Simulation summary

Crystal  Space group  System  Functional  E_vac − EF [eV]
SrAg2Al2  I4/mmm  (100) surface, 6.5 Å film  rev-vdW-DF2  3.58